Simulation summary

Crystal	Space group	Case	Functional	Margin from the conduction edge up to the lowest empty d level by G0W0 from HSE06 [eV]
MoBO₃	No. 167	start: HSE06	spin-polarised G0W0 from HSE06	0.00